DFT (PBEsol) run on tetragonal PtS finished: wavenumber of the lowest-lying optical phonon at the Brillouin zone centre (negative if imaginary) = 107.2 1/cm, average linear thermal expansion coefficient at 300 K = 3.483 ppm/°C, linear thermal expansivity normal to the c-axis at 300 K = 2.455 ppm/°C, c-axis coefficient of thermal expansion (CTE) at 300 K = 5.538 ppm/°C, Gruneisen gamma at 300 K = 0.739, CP(T = 300 K) = 43.16 J/(mol K) [expt.: heat capacity 10.37 cal/(mol K) (298 K)]
r2SCAN meta-GGA run on Sc4Nb2Sn3N3 (C2/c, No. 15) finished: convex hull distance ΔE_hull = 93 meV atom⁻¹, atomization energy per atom = 5.61 eV per atom, density of states at the Fermi energy = 0.37 per eV per atom, γ_bare = 10.4 mJ/(mol K²), ρ_calc = 6.47 g/cm3, formation energy per atom including spin-orbit coupling = -1.185 eV per atom
r2SCAN+rVV10 run on K2ZnSiSe4 (Fddd, No. 70) finished: isochoric molar heat capacity at 50 K = 86.4 J/(mol K), isochoric molar heat capacity at 100 K = 139.2 J/(mol K), isochoric molar heat capacity at 200 K = 175.2 J/(mol K), isochoric molar heat capacity at 298 K = 187.2 J/(mol K), isochoric molar heat capacity at 600 K = 196.0 J/(mol K), isochoric molar heat capacity at 1000 K = 198.4 J/(mol K)
r2SCAN meta-GGA run on Er4Ir7Ge6 (Im-3m) (remark: 4f levels left out) finished: convex hull distance ΔE_hull = 0.0 meV atom⁻¹, density of states at the Fermi energy = 0.29 per eV per atom, γ_bare = 11.7 mJ/(mol K²), ρ_calc = 14.19 g/cm3, formation energy per atom including spin-orbit coupling = -0.970 eV per atom